- MoW4C5 in P-6m2: PBEsol+DMFT Sommerfeld coefficient γ 3.71 mJ/(mol K²)
- GaRhRuHf in F-43m: PBEsol+DMFT Sommerfeld coefficient γ 0.832 mJ/(mol K²)
- NiCuCaP2 in I-4m2: PBEsol+DMFT Sommerfeld coefficient γ 3.500 mJ/(mol K²)
- BiNi2In4Ag2Sb3 in C2: PBEsol+DMFT Sommerfeld coefficient γ 13.73 mJ/(mol K²)
- TaV2N in C2/m, (010) surface, 8.7 Å film: PBEsol+DMFT Sommerfeld coefficient γ 7.944 mJ/(mol K²)
- B2 AlRu, uniaxially strained by -4.5% along [111], zero transverse strain: PBEsol+DMFT Sommerfeld coefficient γ 4.132 mJ/(mol K²)
- GaHfCo2 in P4/mmm: PBEsol+DMFT Sommerfeld coefficient γ 7.636 mJ/(mol K²)
- ScCo4Zn in F-43m: PBEsol+DMFT Sommerfeld coefficient γ 66.12 mJ/(mol K²)
- NiPrO3 in R-3c: PBEsol+DMFT Sommerfeld coefficient γ 13.000 mJ/(mol K²)
- Co2NiCu3 in P3m1: PBEsol+DMFT Sommerfeld coefficient γ 88.14 mJ/(mol K²)
- LiTiPt2 in P4/mmm: PBEsol+DMFT Sommerfeld coefficient γ 5.084 mJ/(mol K²)
- Al3Rh2 in I4/mmm: PBEsol+DMFT Sommerfeld coefficient γ 7.150 mJ/(mol K²)